Computed values

Within r2SCAN, tetragonal Mn2FeGa is found to have a volume of the unit cell of 103.0 Å³ and a number of atoms in the cell of 8. Within LDA, chalcopyrite ZnGeN2 is found to have a volume of the unit cell (16 atoms) of 178.0 Å³.